DFT results

Calculations on electron carriers in monoclinic InSbS (No. 8) with HSE06 + SOC yield a Seebeck coefficient (1e+18 cm⁻³ doping, 900 K) of -548 μV K⁻¹, a Seebeck coefficient (1e+19 cm⁻³ doping, 900 K) of -355 μV K⁻¹, a Seebeck coefficient (1e+20 cm⁻³ doping, 900 K) of -192 μV K⁻¹ and a Seebeck coefficient (1e+21 cm⁻³ doping, 900 K) of -92 μV K⁻¹.